Simulation summary

Q: What does r2SCAN+U give for ilmenite-type NaMnCl3?
A: The unit cell volume (hexagonal axes) is 701.7 Å³ and the number of formula units Z is 6.